DFT results

Compound  Symmetry  Case  Functional  Remark  Result
iridium triiodide (IrI₃)  C2/m  -  r²SCAN + SOC  -  valence-band spin splitting 0.00 meV; k-linear spin-splitting coefficient of the valence band 0.00 eV Å; SOC-induced conduction-band spin splitting 0.00 meV; spin-splitting coefficient α_CB 0.00 eV Å
ZnAl2Se3S  P1  -  r²SCAN  signs depend on the cell's orientation  clamped-ion electro-optic coefficient r41 1.67 pm/V; clamped-ion electro-optic coefficient r52 1.67 pm/V; clamped-ion electro-optic coefficient r63 1.67 pm/V; clamped-ion electro-optic coefficient r51 -0.22 pm/V; clamped-ion electro-optic coefficient r43 0.18 pm/V; clamped-ion electro-optic coefficient r42 0.15 pm/V
MgFe₃Pd₁₂  P4/mmm  -  r²SCAN + SOC  -  MAE/V -0.16 MJ/m³; magnetocrystalline anisotropy energy -0.076 meV per magnetic atom; spin magnetization 0.67 T
vanadium(IV) fluoride (VF₄)  P2₁/c  -  r²SCAN+U+rVV10  -  interlayer sliding barrier 10.27 meV/Å^2
amorphous As10Se62Te28  -  -  r²SCAN+rVV10  -  mass per unit volume 4.813 g/cc; mean coordination number 2.207; average nearest-neighbor bond length 2.520 angstrom
SrPb₂MnCl₈  P2/m  -  HSE  -  computed E_g 4.47 eV
LaFe₄Sn₆  I-42m  -  r²SCAN  -  ⟨V_Bader⟩(La) 23.2 Å^3; ⟨V_Bader⟩(Fe) 13.7 Å^3; ⟨V_Bader⟩(Sn) 25.7 Å^3
SrMgCu₂As₂  P-3m1  -  PET-OMat-S (machine-learned potential)  -  bulk elastic modulus 65 GPa
CaPTe₃  P2₁/c  -  r²SCAN+rVV10 shifted to the HSE06 gap  -  refractive index n at 8° from [100] (λ = 589 nm) 3.90; n_b(589 nm) 3.96; 589 nm index of refraction with vibration direction nearly normal to (001) 4.59
MnRuRhZn  F-43m  ruthenium-99 Mössbauer spectra  r²SCAN  -  δ_IS (Ru, rel. to Ru metal) -0.35 mm/s; signed quadrupole coupling constant (QCC) of Ru -0.09 mm/s; principal component of the electric field gradient at the ruthenium site -1.19 ×10²¹ V/m²; EFG asymmetry (Ru) 0.00
TiVMoGa  F-43m  -  r²SCAN  -  bulk elastic modulus 162 GPa
ordered Sc₃In₁.₅Ga₀.₅  P2₁/m  -  r²SCAN  -  on-site magnetic moment m_Ga -0.06 μB
Sr₃Ru₄Ga₄  I-43m  -  r²SCAN  -  formation energy per atom -0.34 eV per atom
Rb₂Hg₂SnTe₄  C2/m  fluorine incorporated on the tellurium sublattice (F_Te), Wyckoff position 4i (0.49, 0, 0.25), at the chemical potential limit that most favours the defect  r²SCAN+rVV10 with HSE06 band edges  -  formation energy in the +1 charge state with the Fermi level at the valence band maximum 0.89 eV; formation energy in the -1 charge state with the Fermi level at the valence band maximum 1.15 eV
ZnAlAsSe  R3m  conduction electrons  r²SCAN + SOC  -  Seebeck coefficient α for a doping density of 1e+18/cm³ at 300 K -250 μV/K; Seebeck coefficient α for a doping density of 1e+19/cm³ at 300 K -92 μV/K; Seebeck coefficient α for a doping density of 1e+20/cm³ at 300 K -42 μV/K
Zr4Bi2Sb  I-42d  -  r²SCAN  -  ρ × λ (worst axis) 33.6 ×10⁻¹⁶ Ω m²
Y₂MnGe₄O₁₂  Cmme  -  r²SCAN+U  -  closest Ge–O contact distance 1.72 angstrom; closest Mn–O contact distance 2.13 angstrom; closest Y–O contact distance 2.20 angstrom
Sc₂MgRh₄In  R-3m  -  r²SCAN  -  interband ε_2 at 0.5 eV 64; interband ε_2 at 0.75 eV 39; interband ε_2 at 1 eV 43; interband ε_2 at 1.25 eV 38; interband ε_2 at 1.5 eV 23; interband ε_2 at 2 eV 11
rutile vanadium(IV) oxide  -  AFM ↑↓↑↓  GGA-PBEsol  -  energy with respect to the calculation started from parallel spins 60.21 meV per V atom; density of electronic states g(E) within roughly 0.4 eV on either side of the Fermi level 0.835 states/eV per atom
KNa5Br6  C2/m  -  HSE  -  computed E_g 5.43 eV
Fm-3m RbF(100) on a R-3m Ba₃P₂O₈(0001) substrate  -  -  r²SCAN+rVV10  -  ideal work of separation 0.500 J m-2; shortest nearest-neighbour distance across the interface 2.62 angstrom; interfacial dipole -0.0519 eV
SrRh₀.₅Ag₁.₅Ge₂  I4/mmm  randomly mixed alloy  r²SCAN  -  ΔH_mix 46.6 meV/atom; ΔH_mix/[x(1 − x)] 0.621 eV per shared site; crystal density 7.10 g/cc; (V − V_Vegard)/V_Vegard -0.1 %
Ta₂AlC  R3m  -  r²SCAN  -  cell volume per atom 14.3 A^3/atom
Rb₂Pa₂Te₅  Cmce  -  r²SCAN+rVV10  -  convex hull distance ΔE_hull 0.0 meV/atom; cohesive energy 4.30 eV per atom; crystal density 6.60 g/cc; DFT+SOC formation energy -1.200 eV per atom